Eu1 N2 Zr1 in R3̄m, rhombohedral
functional: r2SCAN+U
energy of the trivalent state relative to the divalent state: -0.06 eV per ion
volumetric shrinkage −ΔV/V on valence change from 2+ to 3+: 4.7 %